Simulation summary

According to r2SCAN+rVV10, K$_2$CaSnSe$_4$ (I$\bar{4}$2m, no. 121) has a cell volume (Z = 2) of 459.0 Å³ and a volume per atom of 28.69 Å³.
According to PBEsol, MoPd$_2$ (R$\bar{3}$m, no. 166) has a unit cell volume (hexagonal axes) of 132.6 Å³ and a number of formula units Z of 3.
According to PBE, Sc$_2$Ru$_3$Ni$_3$C$_2$ (P$\bar{4}$m2, no. 115) has a conventional cell volume (Z = 1) of 126.0 Å³.
According to optB88-vdW, In$_3$GaTeS$_3$ (Pm, no. 6) has a cell volume (8 atoms) of 208.8 Å³.